First-principles data

- MgZn10In (Pmmm): r²SCAN energy above hull (E_hull) 80 meV atom⁻¹, atomisation energy per atom 1.54 eV/atom, D(EF) 0.30 per eV per atom, unrenormalised electronic heat capacity coefficient 8.5 mJ/(mol K²), mass per unit volume 6.67 g/cm³
- Ba6N3Te (P21/m): r²SCAN+rVV10 energy above hull (E_hull) 60 meV atom⁻¹, atomisation energy per atom 3.95 eV/atom, D(EF) 0.10 per eV per atom, unrenormalised electronic heat capacity coefficient 2.4 mJ/(mol K²), mass per unit volume 5.01 g/cm³, ΔHf (incl. SOC) -0.921 eV/atom
- Ba2Zn3GaGe4 (P-4m2): r²SCAN energy above hull (E_hull) 20 meV atom⁻¹, atomisation energy per atom 3.12 eV/atom, D(EF) 0.18 per eV per atom, unrenormalised electronic heat capacity coefficient 4.2 mJ/(mol K²), mass per unit volume 6.31 g/cm³
- YCu4Si2 (Cmmm): r²SCAN energy above hull (E_hull) 35 meV atom⁻¹, atomisation energy per atom 4.56 eV/atom, D(EF) 0.27 per eV per atom, unrenormalised electronic heat capacity coefficient 4.48 mJ/(mol K²), mass per unit volume 6.55 g/cm³